First-principles data

HfSnSb in P4/nmm, 119Sn Mössbauer spectrum
functional: DFT (r2SCAN)
isomer shift (IS) at the Sn site relative to CaSnO3 or SnO2: 1.85 mm/s
electric quadrupole splitting at the tin nucleus: 1.60 mm/s
electric field gradient Vzz at Sn: -19.3 ×10²¹ V/m²
EFG asymmetry (Sn): 0.00

Ba8ZnSn2 in C2/m, 119Sn Mössbauer spectrum
functional: DFT (r2SCAN)
isomer shift (IS) at the Sn site relative to CaSnO3 or SnO2: 1.94 mm/s
electric quadrupole splitting at the tin nucleus: 0.40 mm/s
electric field gradient Vzz at Sn: -4.39 ×10²¹ V/m²
EFG asymmetry (Sn): 0.81

SnVCl6 in No. 163, 119Sn Mössbauer spectroscopy
functional: r2SCAN+rVV10
isomer shift (IS) at the Sn site relative to CaSnO3 or SnO2: 1.13 mm/s
electric quadrupole splitting at the tin nucleus: -0.10 mm/s
electric field gradient Vzz at Sn: 1.25 ×10²¹ V/m²
EFG asymmetry (Sn): 0.15

BaPt4Sn2 in I4/mcm, 119Sn Mössbauer spectrum
functional: DFT (r2SCAN)
isomer shift (IS) at the Sn site relative to CaSnO3 or SnO2: 1.47 mm/s
electric quadrupole splitting at the tin nucleus: -0.88 mm/s
electric field gradient Vzz at Sn: 9.44 ×10²¹ V/m²
EFG asymmetry (Sn): 0.89